compound & symmetry & case & theory & remark & result \\
\hline
La$_{5}$Ge$_{2}$Sb$_{2}$ & Cmce, orthorhombic & - & r²SCAN+rVV10 & - & principal EFG component V$_{zz}$ at the Ge site 7.37 ×10²¹ V/m²; η$_{Q}$(Ge) 0.17; Ge NQCC (absolute value) 34.9 MHz; position of the highest-frequency peak in the germanium NQR spectrum 5.81 MHz; principal EFG component V$_{zz}$ at the Sb site 5.24 ×10²¹ V/m²; η$_{Q}$(Sb) 0.95 \\
K$_{2}$CeScSe$_{4}$ & P2/m, monoclinic & - & r²SCAN+rVV10 & - & E(VB) − E(VB−1) in the spin channel of the valence-band maximum 1.46 eV; energy offset to the valence-band maximum of the other spin channel 1.47 eV \\
C$_{4}$H$_{10}$ClNO$_{3}$ & P2$_{1}$, monoclinic & - & r²SCAN+rVV10 & - & average Bader volume of C 7.1 Å³; average Bader volume of H 4.9 Å³; average Bader volume of O 16.7 Å³; average Bader volume of N 13.0 Å³; average Bader volume of Cl 36.2 Å³ \\
V$_{2}$PtGe & P4/mmm, tetragonal & - & r²SCAN & - & (ρλ)_max (worst transport axis) 22.4 ×10⁻¹⁶ Ω m² \\
MgZn$_{2}$S$_{2}$Te & P3m1, trigonal & - & LDA & - & mean atomic volume 22.8 Å³/atom \\
Ba$_{3}$PdSn$_{3}$ & C2/m, monoclinic & - & r²SCAN & - & (ρλ)_max (worst transport axis) 235 ×10⁻¹⁶ Ω m² \\
AgZnPS$_{4}$ & Pna2$_{1}$, orthorhombic & cobalt atom occupying a zinc lattice site (Co$_{\mathrm{Zn}}$) & HSE & further charges may be stable & E(0/-1) - E$_{VBM}$ 2.41 eV; E$_{CBM}$ - E(0/-1) 0.98 eV \\
MnPd$_{5}$S & P4/mmm, tetragonal & - & r²SCAN with spin–orbit coupling & - & magnetocrystalline anisotropy energy -0.22 meV per magnetic atom \\
Bi$_{2}$NiSbO$_{8}$ & Cmmm, orthorhombic & - & r²SCAN+U & - & bulk modulus B$_{0}$ 163 GPa \\
chalcopyrite CdSiAs$_{2}$ & - & - & an optimally tuned hybrid (PBE-based) & - & tuned SR EXX fraction 25.2 %; quadratic spread of the Wannier function used to tune the functional 3.39 Å² \\
Zn$_{4}$Si$_{2}$O$_{7}$(OH)$_{2}$·H$_{2}$O & Imm2, orthorhombic & CB electrons & r²SCAN with spin–orbit coupling & - & thermopower S with 1e+18 carriers/cm³ at 900 K -527 μV/K; thermopower S with 1e+19 carriers/cm³ at 900 K -331 μV/K; thermopower S with 1e+20 carriers/cm³ at 900 K -150 μV/K \\
TlCuO & P2$_{1}$/m, monoclinic & - & r²SCAN+U & - & mean atomic volume 19.1 Å³/atom \\
Li2Mn3Ga2Te8 & P-4 & - & r²SCAN & - & crystal density 4.79 g cm⁻³; energy relative to the most stable decomposition products 95 meV per atom; cohesive energy (E$_{coh}$) 2.99 eV/atom; N(E$_{F}$) 0.39 per eV per atom \\
TiMo$_{2}$Si$_{2}$C$_{5}$ & P3m1, trigonal & - & r²SCAN & - & min. optical phonon freq. at Γ (imag. as negative) 67.11 cm^-1 \\
CoFeB$_{2}$ & Amm2, orthorhombic & - & WC & - & N(E) within ~0.2 eV of E$_{F}$ 0.651 states/eV per atom; Fermi velocity averaged over the Fermi surface 2.071 10⁵ m/s; electron spin polarization in an energy window around E$_{F}$ -33.65 %; highest spin moment of any atom 0.964 μB \\
SrIr2As2 & I4/mmm & (001) surface, ending in As over 2 Ir and, on the other side, ending in Sr over As & r²SCAN & - & mean surface energy γ 0.65 J/m2; tensile surface stress averaged over both faces and all in-plane directions 0.5 N/m \\